Compound; Space group; Functional; Result
CaZnSn; P63/mmc; SG4; "volume of the conventional unit cell 141.9 Å³; number of formula units Z 2"
FeMoO₆Pb₂; No. 87; r²SCAN; volume of the conventional unit cell (Z = 2) 250.9 Å³